HSE06 predicts that monoclinic CoFe3V2O10 (space group P2_1/c) has a HSE06-calculated average altermagnetic (AM) splitting of opposite-spin bands of 0.002 eV.